DFT results

[r²SCAN] Ba₅(PO₄)₃F (space group P6₃/m): main component Vzz of the EFG tensor at P = 0.29 ×10²¹ V/m², electric field gradient asymmetry η at the phosphorus nucleus = 0.06, main component Vzz of the EFG tensor at F = 0.118 ×10²¹ V/m², electric field gradient asymmetry η at the fluorine nucleus = 0.00
[r²SCAN] LaRu₂IrB₂ (space group Cmmm): main component Vzz of the EFG tensor at La = 38.3 ×10²¹ V/m², electric field gradient asymmetry η at the lanthanum nucleus = 0.05, La quadrupolar coupling magnitude = 191 MHz, maximum lanthanum nuclear quadrupole resonance (NQR) frequency = 40.8 MHz, electric field gradient asymmetry η at the ruthenium nucleus = 0.39
[r²SCAN] Ti₂Fe₂Zn (space group Immm): main component Vzz of the EFG tensor at Zn = 7.32 ×10²¹ V/m², electric field gradient asymmetry η at the zinc nucleus = 0.74, Zn quadrupolar coupling magnitude = 21.6 MHz, maximum zinc nuclear quadrupole resonance (NQR) frequency = 5.97 MHz
[r²SCAN] Fe₂Rh₄ZnGa (space group P4/mmm): main component Vzz of the EFG tensor at Ga = 0.04 ×10²¹ V/m², electric field gradient asymmetry η at the gallium nucleus = 0.00, Ga quadrupolar coupling magnitude = 0.168 MHz, maximum gallium nuclear quadrupole resonance (NQR) frequency = 0.084 MHz
[r²SCAN] BaAg₃In₃ (space group Pmmn): main component Vzz of the EFG tensor at Ba = -0.77 ×10²¹ V/m², electric field gradient asymmetry η at the barium nucleus = 0.51, Ba quadrupolar coupling magnitude = 4.41 MHz, maximum barium nuclear quadrupole resonance (NQR) frequency = 2.30 MHz
[r²SCAN] La2CuN (space group Cmcm): main component Vzz of the EFG tensor at Cu = 5.59 ×10²¹ V/m², electric field gradient asymmetry η at the copper nucleus = 0.59, Cu quadrupolar coupling magnitude = 29.7 MHz, maximum copper nuclear quadrupole resonance (NQR) frequency = 15.7 MHz, main component Vzz of the EFG tensor at N = -2.02 ×10²¹ V/m², electric field gradient asymmetry η at the nitrogen nucleus = 0.09
[r2SCAN+rVV10] Rb₃PaSe₈ (space group I4̄2m): main component Vzz of the EFG tensor at Pa = -19.1 ×10²¹ V/m², electric field gradient asymmetry η at the protactinium nucleus = 0.00
[r²SCAN] Sr₂Sn₃Ge (space group Imm2): main component Vzz of the EFG tensor at Sr = 2.51 ×10²¹ V/m², electric field gradient asymmetry η at the strontium nucleus = 0.98, Sr quadrupolar coupling magnitude = 18.5 MHz, maximum strontium nuclear quadrupole resonance (NQR) frequency = 2.83 MHz, main component Vzz of the EFG tensor at Ge = 7.74 ×10²¹ V/m², electric field gradient asymmetry η at the germanium nucleus = 0.37
[r²SCAN] Pd₈Ge₂Si (space group C2/m): main component Vzz of the EFG tensor at Ge = -2.66 ×10²¹ V/m², electric field gradient asymmetry η at the germanium nucleus = 0.45, Ge quadrupolar coupling magnitude = 12.6 MHz, maximum germanium nuclear quadrupole resonance (NQR) frequency = 2.07 MHz, main component Vzz of the EFG tensor at Si = -0.76 ×10²¹ V/m², electric field gradient asymmetry η at the silicon nucleus = 0.66
[r2SCAN+rVV10] Rb₂CuScCl₆ (space group Fm3̄m): main component Vzz of the EFG tensor at Rb = 0.00 ×10²¹ V/m², main component Vzz of the EFG tensor at Cu = 0.00 ×10²¹ V/m², main component Vzz of the EFG tensor at Sc = 0.00 ×10²¹ V/m², main component Vzz of the EFG tensor at Cl = 8.01 ×10²¹ V/m², electric field gradient asymmetry η at the chlorine nucleus = 0.00, Cl quadrupolar coupling magnitude = 15.8 MHz
[r²SCAN] La2Rh3ZnP4 (space group P-4m2): main component Vzz of the EFG tensor at La = 1.98 ×10²¹ V/m², electric field gradient asymmetry η at the lanthanum nucleus = 0.85, La quadrupolar coupling magnitude = 9.88 MHz, maximum lanthanum nuclear quadrupole resonance (NQR) frequency = 1.95 MHz, main component Vzz of the EFG tensor at Zn = -0.72 ×10²¹ V/m², electric field gradient asymmetry η at the zinc nucleus = 0.00
[r²SCAN] Pd₈Bi₂Sb (space group Immm): main component Vzz of the EFG tensor at Bi = -16.7 ×10²¹ V/m², electric field gradient asymmetry η at the bismuth nucleus = 0.40, Bi quadrupolar coupling magnitude = 170 MHz, maximum bismuth nuclear quadrupole resonance (NQR) frequency = 28.0 MHz, main component Vzz of the EFG tensor at Sb = -5.77 ×10²¹ V/m², electric field gradient asymmetry η at the antimony nucleus = 0.47
[r²SCAN] CaYPd₄Ge₂ (space group P6̄m2): main component Vzz of the EFG tensor at Ge = 10.0 ×10²¹ V/m², electric field gradient asymmetry η at the germanium nucleus = 0.00, Ge quadrupolar coupling magnitude = 47.5 MHz, maximum germanium nuclear quadrupole resonance (NQR) frequency = 7.92 MHz
[r2SCAN+rVV10] Ag₂PbCl₄ (space group C2/m): main component Vzz of the EFG tensor at Ag = 7.89 ×10²¹ V/m², electric field gradient asymmetry η at the silver nucleus = 0.41, main component Vzz of the EFG tensor at Pb = 10.1 ×10²¹ V/m², electric field gradient asymmetry η at the lead nucleus = 0.58
[r2SCAN+U] AgPuO₄ (space group C2/m): main component Vzz of the EFG tensor at Ag = 2.22 ×10²¹ V/m², electric field gradient asymmetry η at the silver nucleus = 0.01
[r²SCAN] Na4Al3Ge3O12Br (space group P-43n): main component Vzz of the EFG tensor at Na = 0.182 ×10²¹ V/m², electric field gradient asymmetry η at the sodium nucleus = 0.00, Na quadrupolar coupling magnitude = 0.458 MHz, maximum sodium nuclear quadrupole resonance (NQR) frequency = 0.229 MHz, main component Vzz of the EFG tensor at Al = -0.043 ×10²¹ V/m², electric field gradient asymmetry η at the aluminum nucleus = 0.00
[r2SCAN+rVV10] AgScSnSe₃ (space group Pnma): main component Vzz of the EFG tensor at Ag = -12.5 ×10²¹ V/m², electric field gradient asymmetry η at the silver nucleus = 0.22, main component Vzz of the EFG tensor at Sc = -2.80 ×10²¹ V/m², electric field gradient asymmetry η at the scandium nucleus = 0.67, Sc quadrupolar coupling magnitude = 14.9 MHz, maximum scandium nuclear quadrupole resonance (NQR) frequency = 3.04 MHz
[r2SCAN+rVV10] PbWO4I (space group C2/m): main component Vzz of the EFG tensor at Pb = -12.4 ×10²¹ V/m², electric field gradient asymmetry η at the lead nucleus = 0.83, main component Vzz of the EFG tensor at W = 10.3 ×10²¹ V/m², electric field gradient asymmetry η at the tungsten nucleus = 0.23, main component Vzz of the EFG tensor at I = 144 ×10²¹ V/m², electric field gradient asymmetry η at the iodine nucleus = 0.04
[r2SCAN+U] CaLaFe₂O₆ (space group Pmn2₁): main component Vzz of the EFG tensor at Ca = -1.97 ×10²¹ V/m², electric field gradient asymmetry η at the calcium nucleus = 0.38, Ca quadrupolar coupling magnitude = 1.95 MHz, maximum calcium nuclear quadrupole resonance (NQR) frequency = 0.411 MHz, main component Vzz of the EFG tensor at La = -9.72 ×10²¹ V/m², electric field gradient asymmetry η at the lanthanum nucleus = 0.56
[r²SCAN] Nb₁₂RuAl₃ (space group Pmmm): main component Vzz of the EFG tensor at Ru = 0.67 ×10²¹ V/m², electric field gradient asymmetry η at the ruthenium nucleus = 0.95, Ru quadrupolar coupling magnitude = 7.49 MHz, maximum ruthenium nuclear quadrupole resonance (NQR) frequency = 2.00 MHz
[r²SCAN] Li₃Nb₆O₁₁ (space group P3̄m1): main component Vzz of the EFG tensor at Nb = -4.81 ×10²¹ V/m², electric field gradient asymmetry η at the niobium nucleus = 0.10, Nb quadrupolar coupling magnitude = 37.2 MHz, maximum niobium nuclear quadrupole resonance (NQR) frequency = 6.20 MHz
[r²SCAN] PtCu₁₄Zn (space group Amm2): main component Vzz of the EFG tensor at Zn = -4.99 ×10²¹ V/m², electric field gradient asymmetry η at the zinc nucleus = 0.05, Zn quadrupolar coupling magnitude = 14.7 MHz, maximum zinc nuclear quadrupole resonance (NQR) frequency = 4.41 MHz
[r2SCAN+rVV10] CH₄N₆ (space group P2₁/c): main component Vzz of the EFG tensor at C = -1.64 ×10²¹ V/m², electric field gradient asymmetry η at the carbon nucleus = 0.72
[r²SCAN] Sc₃ZnN (space group Pm3̄m): main component Vzz of the EFG tensor at Sc = -6.81 ×10²¹ V/m², electric field gradient asymmetry η at the scandium nucleus = 0.00, Sc quadrupolar coupling magnitude = 36.2 MHz, maximum scandium nuclear quadrupole resonance (NQR) frequency = 7.76 MHz, main component Vzz of the EFG tensor at Zn = 0.00 ×10²¹ V/m², main component Vzz of the EFG tensor at N = 0.00 ×10²¹ V/m²